Formula & Space group & Case & Functional & Remark & Electron effective mass m* [mₑ] \\
\hline
C$_{10}$H$_{20}$CaN$_2$O$_8$S$_2$ & P$\bar{1}$, no. 2 & - & r²SCAN+rVV10 & - & 5.70 \\
BaSrYVO$_6$ & I$\bar{4}$, no. 82 & lattice fixed to that of BaSrYTaO$_6$ & DFT (PBEsol) & doubtful: two programs disagree under PBEsol & 1.09 \\
InF$_3$ (indium trifluoride) & R$\bar{3}$c, no. 167 & - & r²SCAN, without spin-orbit coupling, over all directions & - & 0.51 \\
DyMoO$_4$F & P2$_1$/c, no. 14 & - & DFT (r2SCAN) & - & 3.80 \\
MgI$_2$ (magnesium diiodide) & R$\bar{3}$m, no. 166 & free-standing 2D crystal, 1L & r²SCAN+D3(BJ) & - & 0.39 \\
C6H7FO3 & P1 & at 1 GPa & HSE06+D3 & - & 2.24 \\
RbNaAg2Cl4 & I222 & - & r²SCAN+rVV10 & - & 0.58 \\
ZnInCrSe$_4$ & Imma, no. 74 & - & DFT (r2SCAN) & - & 0.92 \\